Zr6C4Sb (space group Cmcm) was studied in r2SCAN, where its σ_abs/V for a small spherical nanoparticle in water at λ = 400–700 nm equals 13 μm²/μm³ and its σ_abs/V for a small spherical nanoparticle in water at λ = 700–1350 nm equals 6.6 μm²/μm³.